formula, symmetry, system, theory, remark, result
OsHBrCl6, P1, -, r2SCAN+rVV10, -, "sizes of spin moments (with spin-orbit coupling, Os) 1.02 μB"
YSrTlCl6, P-31c, -, r2SCAN+rVV10, -, electron density of states mass 3.4 m_e; effective density of conduction states at 300 K 1.6e+20 per cm³; distance to the next conduction band 0.03 eV; hole mass 0.97 m_e; hole density of states mass 0.93 m_e; effective density of valence states at 300 K 2.2e+19 per cm³
L12 Pt3Ti, -, "(311)-oriented surface, film 7.1 angstroms in thickness", DFT (r2SCAN), -, calculated band gap 0.0 eV
magnesium scandium selenide spinel, -, -, DFT (r2SCAN), -, isochoric specific heat at 298 K 0.381 J/(g K)
Sn2Zn2Ni3, R3m, -, DFT (r2SCAN), -, wavelength (dip in reflectance) 420 nm; reflectance (dip in reflectance) 38 %
Au2Pd3Sb, Cmmm, -, DFT (r2SCAN), -, bulk modulus 140 GPa
interface between Sn (100) and CeO2 (110) (fluorite structure), -, -, r2SCAN+rVV10, -, spacing 2.60 Å
Ge3Sn2S3Se7, P3m1, -, MS0, doubtful: it includes the strain energy of another functional's geometry, energy of formation -0.2 eV per atom
La4Mo3O12, P-1, -, r2SCAN+U, -, net moment 0.0 μB per atom
LiBaCeSe3, Cmcm, -, r2SCAN+rVV10 shifted to the HSE06 gap, -, calculated onset above band gap 1.17 eV; onset of direct absorption at 10 per μm 4.88 eV; direct absorption at 589 nm 0.00 per μm; efficiency of an ideal solar cell 0.5 μm thick by direct absorption 2.5 %
LaPt2Si3, I4/mmm, -, DFT (r2SCAN), -, interband ε2 (3 eV) 13; interband ε2 (5 eV) 9.4
C9H9N3O2S2, P-1, -, r2SCAN+rVV10, -, distance to the next valence band 0.21 eV